DFT results

Rb2 Sn1 Te4 (Pnma), element: Rb by r²SCAN+rVV10, harmonic, at constant volume -> harmonic heat capacity at 298 K by r2SCAN 171.5 J/(mol K)
Sr3Ni3Ga4 (R3m) by DFT (r2SCAN) -> distance to the convex hull 0.0 meV per atom, atomization energy per atom 3.54 eV atom⁻¹, total DOS at the Fermi energy 0.25 per eV per atom, band-structure Sommerfeld coefficient γ$_{band}$ 5.9 mJ/(mol K²), calculated density 5.60 g/cm3
Ca1 Cs1 F6 Zn1 (C2/m) by DFT (r2SCAN) -> distance to the convex hull 41 meV per atom, atomization energy per atom 4.02 eV atom⁻¹, total DOS at the Fermi energy 0.23 per eV per atom, band-structure Sommerfeld coefficient γ$_{band}$ 4.77 mJ/(mol K²), calculated density 3.95 g/cm3
D019 WIr$_{3}$ (P6$_{3}$/mmc) by DFT (r2SCAN) -> vibrational entropy at 50 K 9.2 J/(mol K), vibrational entropy at 100 K 42.4 J/(mol K), vibrational entropy at 200 K 98.0 J/(mol K), vibrational entropy at 298 K 134.8 J/(mol K), vibrational entropy at 600 K 202.8 J/(mol K), vibrational entropy at 1000 K 253.6 J/(mol K)
Ag1 Co1 Ni1 (Imm2), lattice parameters set to CoNiCu values by PBEsol+DMFT -> linear specific heat coefficient γ 66.33 mJ/(mol K²)
Al1 Ir1 Mn1 Ru1 (F$\bar{4}$3m) by DFT (r2SCAN) -> distance to the convex hull 0.0 meV per atom, atomization energy per atom 5.72 eV atom⁻¹, total DOS at the Fermi energy 0.49 per eV per atom, band-structure Sommerfeld coefficient γ$_{band}$ 4.60 mJ/(mol K²), calculated density 11.61 g/cm3, heat of formation with spin-orbit effects included -0.650 eV atom⁻¹
MnSn3 (P-1) by DFT (r2SCAN) -> distance to the convex hull 127 meV per atom, atomization energy per atom 3.15 eV atom⁻¹, total DOS at the Fermi energy 0.48 per eV per atom, band-structure Sommerfeld coefficient γ$_{band}$ 4.56 mJ/(mol K²), calculated density 7.05 g/cm3, heat of formation with spin-orbit effects included 0.104 eV atom⁻¹
C1 N2 V3 (Amm2) by PBEsol+DMFT -> linear specific heat coefficient γ 4.602 mJ/(mol K²)
Pd5 Pt2 (C2/m) by DFT (r2SCAN) -> distance to the convex hull 8 meV per atom, atomization energy per atom 4.57 eV atom⁻¹, total DOS at the Fermi energy 1.41 per eV per atom, band-structure Sommerfeld coefficient γ$_{band}$ 23.24 mJ/(mol K²), calculated density 14.54 g/cm3, heat of formation with spin-orbit effects included -0.027 eV atom⁻¹
Co3 Zn1 (R$\bar{3}$m) by PBEsol+DMFT -> linear specific heat coefficient γ 44.08 mJ/(mol K²)
SrIrAs2 (Cmcm) by DFT (r2SCAN) -> distance to the convex hull 52 meV per atom, atomization energy per atom 4.48 eV atom⁻¹, total DOS at the Fermi energy 0.40 per eV per atom, band-structure Sommerfeld coefficient γ$_{band}$ 3.76 mJ/(mol K²), calculated density 8.33 g/cm3, heat of formation with spin-orbit effects included -0.814 eV atom⁻¹
In12 La3 Zr1 (P4/mmm) by DFT (r2SCAN) -> distance to the convex hull 17 meV per atom, atomization energy per atom 3.41 eV atom⁻¹, total DOS at the Fermi energy 0.44 per eV per atom, band-structure Sommerfeld coefficient γ$_{band}$ 16.6 mJ/(mol K²), calculated density 7.57 g/cm3